Computed values

Q: What does r²SCAN give for AlGa$_{4}$InP$_{6}$ (space group P3m1)?
A: The cell volume (12 atoms) is 254.1 Å³.

Q: What does GGA-PBE give for D022 tantalum trialuminide?
A: The unit cell volume (Z = 2) is 127.4 Å³ and the volume per atom is 15.92 Å³.